Al4GaRhSc (P4/mmm, no. 123)
functional: DFT (PBEsol)
lowest optical phonon frequency at Γ (imaginary shown as negative): 131.4 cm⁻¹
phonon-limited basal-plane resistivity at 300 K: 11.71 μΩ cm
c-axis electron-phonon resistivity at 300 K: 17.89 μΩ cm
EPC constant λ: 0.273
conduction-electron mean free path at 300 K: 12.05 nm

Mo2WTa8 (C2/m, no. 12)
functional: DFT (r2SCAN)
colour parameter L*: 77
CIE a*: 0.00
CIELAB b*: 2
C* (CIELAB color): 2